Calculated properties

We ran r2SCAN+rVV10 on amorphous (In2O3)0.667(SnO2)0.333 (remark: a learned potential made the glass) and found that its average Born dynamical charge of indium is 3.29 e, its average Born dynamical charge of oxygen is -2.14 e and its average Born dynamical charge of tin is 4.00 e.
We ran hybrid DFT (HSE06) on a Zn antisite on the Sn site in LiNbO3-type ZnSnO3 and found that its transition level ε(−1/+1) measured from the VBM is 0.90 eV, its transition level ε(−1/+1) measured down from the CBM is 2.25 eV, its transition level ε(−2/−1) measured from the VBM is 1.00 eV and its transition level ε(−2/−1) measured down from the CBM is 2.14 eV.
We ran r2SCAN+U shifted to the HSE06 gap on Cd4CrPaO8 in R3m and found that its refractive index in the long-wavelength limit is 2.18, its electronic contribution to the dielectric constant is 4.73, its refractive index at 589 nm is 2.33, its birefringence in the long-wavelength limit is 0.013, its birefringence (λ = 589 nm) is 0.000 and its photon energy hν at the 1 per micron onset of direct absorption is 2.37 eV.
We ran r2SCAN+U on BiCrTiO6 in P42nm (at 600 K) and found that its lattice thermal conductivity along the a axis is 4.5 W m-1 K-1, its lattice contribution to the b-axis thermal conductivity is 4.5 W m-1 K-1 and its κL,c is 5.0 W m-1 K-1.